- NbSi [Cmcm], temperature: 20: self-consistent phonons (a learned potential corrected by r²SCAN, on DFT's structure as the potential relaxed it when warm) vibrational entropy at 20 K by SCPH in a potential corrected to r2SCAN 0 J/(mol K), temperature from which it is stable by SCPH in a potential corrected to r2SCAN 0.0 K